First-principles data

Q: What does r²SCAN+D3(BJ)-ATM give for ZnCdP4 [Pc]?
A: The cell volume (12 atoms) is 253.7 Å³.

Q: What does SevenNet-l3i5 (machine-learned potential) give for Y2VPO8 [I-4m2]?
A: The unit cell volume is 315.4 Å³ and the number of formula units Z is 2.

Task: estimate the r2SCAN meta-GGA result for Ta$_{2}$GeC [R3m].
Answer: unit cell volume (hexagonal axes) 169.1 Å³ and number of atoms in the cell 12

Q: What does r2SCAN meta-GGA give for SnSrCu$_{2}$Se$_{4}$ [I$\bar{4}$2m]?
A: The unit cell volume (16 atoms) is 403.1 Å³.

Q: What does PET-MAD-S 1.6 (machine-learned potential) give for B2NAs [R3m]?
A: The unit-cell volume (hexagonal axes) is 117.4 Å³ and the number of atoms in the cell is 12.

Task: estimate the GGA-PBEsol result for SrS$_{2}$O [Aea2].
Answer: unit cell volume 359.1 Å³ and number of atoms in the cell 16

Q: What does SG4 give for IrRuGeSi [P4mm]?
A: The conventional cell volume is 53.42 Å³ and the number of atoms in the cell is 4.

Q: What does r2SCAN meta-GGA give for Ca6MgIn3 [P21/m]?
A: The unit-cell volume is 612.0 Å³, the number of formula units Z is 2 and the volume per atom is 30.60 Å³.

Task: estimate the r2SCAN meta-GGA result for Mo$_{2}$WN$_{6}$ [I4$_{1}$/amd].
Answer: cell volume V (Z = 4) 915.8 Å³ and volume per atom 25.44 Å³

Q: What does PET-OMAD-S (machine-learned potential) give for AuSr$_{2}$O$_{2}$Br [R$\bar{3}$m]?
A: The cell volume V (hexagonal axes) is 406.4 Å³, the number of atoms in the cell is 18 and the volume per atom is 22.58 Å³.

Q: What does r2SCAN meta-GGA give for RuNi$_{7}$ [Fm$\bar{3}$m] (remark: doubtful)?
A: The unit cell volume is 355.3 Å³ and the number of formula units Z is 4.

Task: estimate the MS0 result for GaZnPtRh [Pmmm].
Answer: cell volume V 54.64 Å³ and number of atoms in the cell 4

Task: estimate the PBE+D3(BJ) result for InGaSSe [P3m1].
Answer: volume of the conventional unit cell 201.6 Å³, number of formula units Z 2 and volume per atom 25.20 Å³

Q: What does r2SCAN meta-GGA give for MgZnO2 [Pmn21]?
A: The unit cell volume (8 atoms) is 98.57 Å³.

Task: estimate the DFT-LDA result for Zn4SeTe2S [Cm].
Answer: conventional cell volume 373.8 Å³ and number of atoms in the cell 16

Q: What does PET-OMat-S (machine-learned potential) give for FeB [Pnma]?
A: The unit-cell volume is 63.75 Å³ and the number of formula units Z is 4.